Calculated properties

Crystal	Symmetry	System	Theory	Lattice thermal conductivity within one 100 nm grain (a) [W/(m K)]	Lattice thermal conductivity within one 100 nm grain (b) [W/(m K)]	Lattice thermal conductivity within one 100 nm grain (c) [W/(m K)]
LaZrSbO6	P312	at 300 K	DFT-r2SCAN	4.1	4.1	3.5
Bi2W3O10(TeO3)2	C2/c	at 300 K	DFT-r2SCAN	1.1	1.2	1.1